First-principles data

Q: What does r²SCAN give for triclinic Mn₂Fe₅ (P1̄)?
A: The Drude plasma frequency is 3.14 eV, the root mean square (RMS) electron velocity on the Fermi surface is 2.57 ×10⁵ m/s, the bulk resistivity × electron mean free path is 15.4 ×10⁻¹⁶ Ω m², the plasma frequency along the direction where it is lowest is 2.98 eV, the highest plasma frequency ω_p in any direction is 3.33 eV and the resistivity × MFP along the best axis is 13.5 ×10⁻¹⁶ Ω m².

Task: estimate the r²SCAN result for tetragonal SrAu₂ZnSi (I4̄m2).
Answer: Drude plasma frequency 4.89 eV, root mean square (RMS) electron velocity on the Fermi surface 7.67 ×10⁵ m/s, bulk resistivity × electron mean free path 17.1 ×10⁻¹⁶ Ω m², plasma frequency along the direction where it is lowest 3.89 eV, highest plasma frequency ω_p in any direction 5.32 eV and resistivity × MFP along the best axis 13.9 ×10⁻¹⁶ Ω m²

Task: estimate the r2SCAN+rVV10 result for monoclinic Ag₂PbAuBr₈ (P2/m).
Answer: Drude plasma frequency 1.20 eV, root mean square (RMS) electron velocity on the Fermi surface 1.98 ×10⁵ m/s, bulk resistivity × electron mean free path 78.1 ×10⁻¹⁶ Ω m², plasma frequency along the direction where it is lowest 0.75 eV, highest plasma frequency ω_p in any direction 1.53 eV and resistivity × MFP along the best axis 58.9 ×10⁻¹⁶ Ω m²

Task: estimate the r²SCAN result for monoclinic Y₂PtAu (P2₁/m).
Answer: Drude plasma frequency 3.93 eV, root mean square (RMS) electron velocity on the Fermi surface 4.89 ×10⁵ m/s, bulk resistivity × electron mean free path 16.9 ×10⁻¹⁶ Ω m², plasma frequency along the direction where it is lowest 3.20 eV, highest plasma frequency ω_p in any direction 4.43 eV and resistivity × MFP along the best axis 13.8 ×10⁻¹⁶ Ω m²

Task: estimate the r²SCAN result for orthorhombic FeNiB (Pnma).
Answer: Drude plasma frequency 3.48 eV, root mean square (RMS) electron velocity on the Fermi surface 3.34 ×10⁵ m/s, bulk resistivity × electron mean free path 18.3 ×10⁻¹⁶ Ω m², plasma frequency along the direction where it is lowest 2.85 eV, highest plasma frequency ω_p in any direction 3.95 eV and resistivity × MFP along the best axis 14.4 ×10⁻¹⁶ Ω m²

Q: What does r²SCAN give for orthorhombic SrMg₇Ag₅ (Imm2)?
A: The Drude plasma frequency is 5.12 eV, the root mean square (RMS) electron velocity on the Fermi surface is 6.89 ×10⁵ m/s, the bulk resistivity × electron mean free path is 14.3 ×10⁻¹⁶ Ω m², the plasma frequency along the direction where it is lowest is 4.94 eV, the highest plasma frequency ω_p in any direction is 5.32 eV and the resistivity × MFP along the best axis is 13.6 ×10⁻¹⁶ Ω m².

Q: What does r2SCAN+rVV10 give for trigonal Th₂AsI₂ (P3̄m1)?
A: The Drude plasma frequency is 3.06 eV, the root mean square (RMS) electron velocity on the Fermi surface is 5.33 ×10⁵ m/s, the bulk resistivity × electron mean free path is 30.6 ×10⁻¹⁶ Ω m², the plasma frequency along the direction where it is lowest is 0.45 eV, the highest plasma frequency ω_p in any direction is 3.74 eV and the resistivity × MFP along the best axis is 20.6 ×10⁻¹⁶ Ω m².

Task: estimate the r²SCAN result for tetragonal ScPt₉Sn₂ (P4/mmm).
Answer: Drude plasma frequency 2.66 eV, root mean square (RMS) electron velocity on the Fermi surface 3.07 ×10⁵ m/s, bulk resistivity × electron mean free path 22.8 ×10⁻¹⁶ Ω m², plasma frequency along the direction where it is lowest 2.57 eV, highest plasma frequency ω_p in any direction 2.70 eV and resistivity × MFP along the best axis 22.3 ×10⁻¹⁶ Ω m²

Q: What does r²SCAN give for hexagonal Li₂ZnSi (P6₃/mmc)?
A: The Drude plasma frequency is 2.95 eV, the root mean square (RMS) electron velocity on the Fermi surface is 7.74 ×10⁵ m/s, the bulk resistivity × electron mean free path is 44.5 ×10⁻¹⁶ Ω m², the plasma frequency along the direction where it is lowest is 1.74 eV, the highest plasma frequency ω_p in any direction is 3.40 eV and the resistivity × MFP along the best axis is 33.2 ×10⁻¹⁶ Ω m².

Q: What does r2SCAN+rVV10 give for tetragonal ordered Sr₄As₀.₅P₂.₅ (I4̄)?
A: The Drude plasma frequency is 1.72 eV, the root mean square (RMS) electron velocity on the Fermi surface is 1.80 ×10⁵ m/s, the bulk resistivity × electron mean free path is 34.2 ×10⁻¹⁶ Ω m², the plasma frequency along the direction where it is lowest is 1.71 eV, the highest plasma frequency ω_p in any direction is 1.72 eV and the resistivity × MFP along the best axis is 34.1 ×10⁻¹⁶ Ω m².

Task: estimate the r²SCAN result for hexagonal Mg₂Ni₁₂Si₇ (P6̄).
Answer: Drude plasma frequency 2.66 eV, root mean square (RMS) electron velocity on the Fermi surface 2.57 ×10⁵ m/s, bulk resistivity × electron mean free path 21.0 ×10⁻¹⁶ Ω m², plasma frequency along the direction where it is lowest 2.66 eV, highest plasma frequency ω_p in any direction 2.67 eV and resistivity × MFP along the best axis 18.7 ×10⁻¹⁶ Ω m²

Q: What does r²SCAN give for tetragonal Zr₂Pt₃Zn (P4mm)?
A: The Drude plasma frequency is 3.97 eV, the root mean square (RMS) electron velocity on the Fermi surface is 5.34 ×10⁵ m/s, the bulk resistivity × electron mean free path is 17.6 ×10⁻¹⁶ Ω m², the plasma frequency along the direction where it is lowest is 3.27 eV, the highest plasma frequency ω_p in any direction is 4.27 eV and the resistivity × MFP along the best axis is 15.4 ×10⁻¹⁶ Ω m².